| crystal | space group | theory | theoretical band gap Eg [eV] |
|---|---|---|---|
| Ru₂Co intermetallic | P6̄2m | r²SCAN+rVV10 | 0.0 |